r²SCAN gives hexagonal LiPt3B (P-62m, #189) an E_hull of 0.0 meV per atom, a cohesion energy of 5.52 eV per atom, a DOS at E_F of 0.32 per eV per atom, a bare Sommerfeld coefficient of 3.80 mJ/(mol K²), a ρ of 14.54 g/cm³ and a spin-orbit-corrected formation energy per atom of -0.526 eV per atom.
r²SCAN gives tetragonal Fe2NiAuN (P4/mmm, #123) an E_hull of 5 meV per atom, a cohesion energy of 4.54 eV per atom, a DOS at E_F of 0.39 per eV per atom, a bare Sommerfeld coefficient of 4.55 mJ/(mol K²), a ρ of 10.83 g/cm³ and a spin-orbit-corrected formation energy per atom of -0.107 eV per atom.
r2SCAN+U+rVV10 predicts that C10H16CoO10 (P-1) has a phonon entropy at 50 K of 33 J/(mol K), a phonon entropy at 100 K of 107 J/(mol K), a phonon entropy at 200 K of 255 J/(mol K), a phonon entropy at 298 K of 388 J/(mol K), a phonon entropy at 600 K of 733 J/(mol K) and a phonon entropy at 1000 K of 1069 J/(mol K).
r²SCAN gives tetragonal Ta3Ni4 (I4/mmm, #139) an E_hull of 30 meV per atom, a cohesion energy of 6.34 eV per atom, a DOS at E_F of 0.47 per eV per atom, a bare Sommerfeld coefficient of 7.70 mJ/(mol K²), a ρ of 13.49 g/cm³ and a spin-orbit-corrected formation energy per atom of -0.280 eV per atom.